Simulation summary

TaBiV2O10 (space group No. 38), on the lattice of TaNbV2O10 by evGW0@r2SCAN → calculated band gap 2.70 eV
Y3BiSb2 (space group Immm) by r2SCAN+rVV10 → calculated band gap 0.00 eV
(100)-oriented LaCoAl surface (space group No. 57), 5.6 Å film by HSE06 → calculated band gap 0.00 eV
Ta4C3Sb2 (space group No. 164) by r²SCAN → calculated band gap 0.00 eV
CaZrPt2Al (space group No. 119) by WC → calculated band gap 0.00 eV
HgS2O7 (space group No. 14) by HSE06 → calculated band gap 4.62 eV
LiCuNp2O2Te2 (space group No. 115) by HSE06 → calculated band gap 2.40 eV
Ti2GeO (space group No. 166) by HSE06 → calculated band gap 0.00 eV
C18H26K2N2O4S4 (space group P-1) by HSE06 → calculated band gap 3.85 eV
KTlO2 (space group No. 194) by GW (G0W0 from r2SCAN) → calculated band gap 2.21 eV
PaTeClO6 (space group Imma) by HSE06 → calculated band gap 3.46 eV
NpSbSe4 (space group No. 12) by HSE06 → calculated band gap 0.00 eV
Zn4TeS3 (space group No. 215) by DD-RSH-CAM with spin-orbit coupling → calculated band gap 2.64 eV
ZnPtSbO6 (space group No. 163) by HSE06 → calculated band gap 0.00 eV
C6H6Se4 (space group No. 4) by DD-r2SCANH+SOC → calculated band gap 2.35 eV
In2Ga2N3As (space group No. 6) by r2SCAN+SOC → calculated band gap 0.00 eV